At the r2SCAN level, tetragonal AgLa2Y2 in I4/mmm shows an absorptive part of the interband relative permittivity at 3 eV of 8.5 and an absorptive part of the interband relative permittivity at 5 eV of 4.0.